Calculated properties

r2SCAN meta-GGA predicts that C9H20N2O4 (No. 36) has a r²SCAN bandgap excluding SOC of 4.16 eV.
r2SCAN meta-GGA gives Mg2GeTe4 (Pnma) a r²SCAN bandgap excluding SOC of 0.71 eV.
r2SCAN meta-GGA gives Na2Mg2P3O9N (No. 198) a r²SCAN bandgap excluding SOC of 6.01 eV.
r2SCAN meta-GGA gives TlPd3O4 (No. 225) a r²SCAN bandgap excluding SOC of 1.41 eV.
r2SCAN meta-GGA gives Na2TlBr5 (No. 63) a r²SCAN bandgap excluding SOC of 1.07 eV.